DFT results

Calculations on hexagonal Ta2VN3 (space group P-6) with PBEsol yield a unit cell volume of 63.12 Å³, a number of atoms in the cell of 6 and a volume per atom of 10.52 Å³.

With PET-OMat-S (machine-learned potential), we obtain for ZnY2Pd3 (space group P4/mmm) a unit cell volume (Z = 1) of 115.9 Å³.

With r2SCAN+rVV10, we obtain for tetragonal Hf2Cu (space group I4/mcm) a unit cell volume (Z = 4) of 217.6 Å³ and a volume per atom of 18.13 Å³.

With SevenNet-0 (machine-learned potential), we obtain for ThOs2Si2 (space group I4/mmm) a unit cell volume (Z = 2) of 175.8 Å³.